Simulation summary

With r2SCAN, harmonic, we obtain for Ag6O8Te in R-3 a S_vib(298 K, r2SCAN) of 484 J/(mol K), a largest vibrational wavenumber at the Brillouin-zone centre (r2SCAN, LO shift omitted) of 978 cm^-1, a r²SCAN minimum phonon frequency (negative if imaginary, otherwise set to 0) of 0 cm^-1, a softest optical mode frequency at the Γ point (r2SCAN, negative for an unstable mode) of 37 cm^-1, an average phonon frequency (r2SCAN) of 254 cm^-1 and a zero-point energy (ZPE) calculated with r2SCAN of 47.1 meV per atom.
With harmonic phonons (r2SCAN, with PBEsol+U's Born charges), we obtain for NiAs-type VTe in P63/mmc an ω_upper/ω_lower of the lowest phonon gap (r2SCAN, 1 if none) of 1.05, a zero-point energy (ZPE) calculated with r2SCAN of 28.0 meV per atom, a S_vib(298 K, r2SCAN) of 70.6 J/(mol K) and a Cv (r2SCAN, harmonic, T = 298 K) of 47.6 J/(mol K).
With r2SCAN, we obtain for Sr2MgPt3As4 in P-4m2 an E_above_hull of 90 meV per atom, an atomisation energy per atom of 4.29 eV/atom, a total DOS at the Fermi energy of 0.24 per eV per atom, a bare Sommerfeld coefficient of 5.7 mJ/(mol K²), a theoretical density of 8.77 g cm⁻³ and a ΔEf with SOC of -0.895 eV/atom.
Calculations on MgPtY in P-62m with r2SCAN yield an E_above_hull of 7 meV per atom, an atomisation energy per atom of 4.85 eV/atom, a total DOS at the Fermi energy of 0.78 per eV per atom, a bare Sommerfeld coefficient of 5.55 mJ/(mol K²), a theoretical density of 8.04 g cm⁻³ and a ΔEf with SOC of -0.995 eV/atom.
Calculations on AsBiSc4Te2 in P2/m with r2SCAN yield an E_above_hull of 61 meV per atom, an atomisation energy per atom of 4.49 eV/atom, a total DOS at the Fermi energy of 0.54 per eV per atom, a bare Sommerfeld coefficient of 10.08 mJ/(mol K²), a theoretical density of 6.04 g cm⁻³ and a ΔEf with SOC of -1.258 eV/atom.
Calculations on Cu2RhSe4 in P2/m with r2SCAN yield an E_above_hull of 27 meV per atom, an atomisation energy per atom of 3.65 eV/atom, a total DOS at the Fermi energy of 0.48 per eV per atom, a bare Sommerfeld coefficient of 7.98 mJ/(mol K²) and a theoretical density of 6.77 g cm⁻³.
Calculations on GePuTe4Tl2 in P2/m with r2SCAN+rVV10 yield an E_above_hull of 70 meV per atom, an atomisation energy per atom of 3.37 eV/atom, a total DOS at the Fermi energy of 0.14 per eV per atom, a bare Sommerfeld coefficient of 2.56 mJ/(mol K²), a theoretical density of 7.78 g cm⁻³ and a ΔEf with SOC of -0.532 eV/atom.
Calculations on AlIrO4 in I41md with r2SCAN yield an E_above_hull of 0.0 meV per atom, an atomisation energy per atom of 5.56 eV/atom, a total DOS at the Fermi energy of 0.19 per eV per atom, a bare Sommerfeld coefficient of 2.64 mJ/(mol K²), a theoretical density of 8.05 g cm⁻³ and a ΔEf with SOC of -1.898 eV/atom.